DFT results

orthorhombic tridymite (SiO2) [C222_1], +2% biaxial strain parallel to (100); HSE06+BSE; binding energy of the lowest direct exciton: 1.396 eV; refractive index at 589 nm with excitons: 1.523; vs measured: unstrained SiO2 (amorphous): refractive index = 1.458 (visible); unstrained SiO2 (α-quartz, P3121): exciton binding energy = 0.6 eV (single crystal, approximate, absorption edge minus first exciton peak)